rVV10 run on Mo3WReS9Te (No. 8) finished: magnetic moment = 0.43 μB/formula unit
DFT-r2SCAN run on Fe5Co (Cmmm) finished: magnetic moment = 15.04 μB/formula unit
r2SCAN+rVV10 run on HfZrSn2O6 (R3m) finished: magnetic moment = 0.00 μB/formula unit
PBEsol+SOC run on NiPtO3 (No. 148) finished: magnetic moment = 0.00 μB/formula unit
r2SCAN+rVV10 run on CsHgBr3 (R-3c) finished: magnetic moment = 0.00 μB/formula unit
HSEsol run on MnTe (P63/mmc) (remark: not the ground state) finished: magnetic moment = 4.39 μB/formula unit
r2SCAN+rVV10 run on Zn3ZrS5 (No. 194) finished: magnetic moment = 0.00 μB/formula unit
HSE06+D3 run on Te2Se (No. 160) finished: magnetic moment = 0.00 μB/formula unit
PBEsol+SOC run on Pr3Sn (No. 221) (remark: other calculations of this phase find no net moment) finished: magnetic moment = 7.8 μB/formula unit
DFT-r2SCAN run on Na4NpO5 (No. 87) finished: magnetic moment = 0.00 μB/formula unit
r2SCAN+U run on Ca2VWO6 (No. 14) finished: magnetic moment = 0.00 μB/formula unit
DFT-r2SCAN run on Y2HfFe9 (No. 166) finished: magnetic moment = 19.09 μB/formula unit
AM05 run on Fe2Co2Pd (No. 160) (remark: another spin order may be lower) finished: magnetic moment = 9.16 μB/formula unit
DFT-r2SCAN run on Li7Ag (No. 65) finished: magnetic moment = 0.00 μB/formula unit
r2SCAN+rVV10 run on BaZnSbTe4 (No. 58) finished: magnetic moment = 0.00 μB/formula unit
DFT-r2SCAN run on Y3TaS7 (No. 186) finished: magnetic moment = 0.00 μB/formula unit